EAM (force field) predicts that Pd2Au (C2/c) has a cell volume (Z = 4) of 186.3 Å³ and a volume per atom of 15.53 Å³.